Simulation summary

r2SCAN+rVV10 run on ScHfO3F (P2_1/c) finished: total spin moment = 0.00 μB/formula unit
DFT-r2SCAN run on Li3IBr2 (P-3m1) finished: total spin moment = 0.00 μB/formula unit
DFT-PBEsol run on Ba2MnS3 (Pnma) (remark: not the ground state) finished: total spin moment = 5.00 μB/formula unit
DFT-PBEsol run on VPd2NiGe2 (P-4m2) (remark: another spin order may be lower) finished: total spin moment = 2.24 μB/formula unit